Simulation summary

According to MACE-MPA-0 (machine-learned potential), In1 Sn1 (P4/mmm) has a unit-cell volume of 54.74 Å³ and a number of atoms in the cell of 2.
At the r2SCAN+U level, ordered Cs0.5Rb0.5VF3 (P6_3/mmc) shows a unit cell volume (40 atoms) of 671.6 Å³ and a volume per atom of 16.79 Å³.
According to MACE-MPA-0 (machine-learned potential), Cu2 O1 Se1 (P3m1) has a unit cell volume of 182.8 Å³ and a number of atoms in the cell of 12.
According to PBE, α-K2Hg3Sn2S8 has a unit cell volume of 1798 Å³, a number of atoms in the cell of 60 and a volume per atom of 29.97 Å³.
According to r2SCANh, A15 Zr3Au (Pm-3n) has a volume of the unit cell of 166.9 Å³, a number of atoms in the cell of 8 and a volume per atom of 20.86 Å³.
At the PBEsol level, Co2NiSi6 (P-3m1) shows a volume of the unit cell of 113.3 Å³ and a number of atoms in the cell of 9.
According to LDA, Ni has a conventional cell volume of 40.12 Å³ and a number of atoms in the cell of 4.
According to r²SCAN, ST12 Si has a volume of the unit cell (12 atoms) of 220.0 Å³.